Calculated properties

Within r2SCAN, LuCoSi3 (I4mm) is found to have a magnetic moment per formula unit of 0.00 μB.
Ni2MnFe (P4/mmm) was studied in PW91, where its magnetic moment equals 7.50 μB/formula unit.
Mn2CoRh5Al8 (I4/mmm) was studied in r2SCAN (remark: another spin order may be lower), where its total spin moment equals 5.22 μB per formula unit.
Within r2SCAN, Ba2HoBiO6 (Fm-3m) (remark: 4f moments left out) is found to have a net magnetic moment of 0.00 μB per formula unit.
Within r2SCAN, Zr2CoCuSn2 (P3m1) is found to have a total magnetic moment of 0.00 μB per formula unit.
Fe7Ni5 (Cmmm) was studied in r2SCAN, where its magnetic moment equals 23.9 μB/formula unit.
Within r2SCAN, Mn6RhAl (Amm2) is found to have a magnetic moment of 7.63 μB/formula unit.
Within r2SCAN, K3CdF7 (Cm) is found to have a total magnetic moment per formula unit of 0.00 μB.
Within LDA, Fe5Pb (P-3m1) (remark: another spin order may be lower) is found to have a net moment per formula unit of 12.03 μB.
CuHg2As2O8 (P-1) was studied in HSE06 (remark: another spin order may be lower), where its total magnetic moment equals 1.00 μB per formula unit.
Within r2SCAN+rVV10, ZnRuO4 (Cmmm) is found to have a total spin moment per formula unit of 0.00 μB.
Zn2Ga3 (I4/mmm) was studied in vdW-DF-cx, where its magnetic moment equals 0.00 μB/formula unit.